Compound  Symmetry  Functional  Remark  Result
Li2RhGe  F-43m, cubic  r²SCAN  -  unit cell volume 207.2 Å³; number of formula units Z 4; volume per atom 12.95 Å³
tetragonal BaPbO3  I4/mcm, tetragonal  GGA-PBEsol  -  cell volume V 312.7 Å³; number of formula units Z 4
FeAuZn  P4/nmm, tetragonal  SevenNet-l3i5 (machine-learned potential)  doubtful: it relaxed to a cell whose proportions differ from the given one's by over 8%  cell volume V (6 atoms) 86.38 Å³
YAgO2  P63/mmc, hexagonal  GGA-PBEsol  -  volume of the unit cell (8 atoms) 129.1 Å³
BaSrBiBr  R-3m, rhombohedral  TPSSh  -  unit cell volume (hexagonal axes, Z = 6) 1019 Å³
Sr2ZrSnO6  I4/m  rigid-ion Morse (force field)  -  cell volume (20 atoms) 275.0 Å³; volume per atom 13.75 Å³
AlInSe2  Cm  rev-vdW-DF2  -  cell volume V (16 atoms) 436.4 Å³
LuInGa2O6  P-3m1, trigonal  GGA-PBEsol  -  volume of the conventional unit cell (Z = 1) 117.5 Å³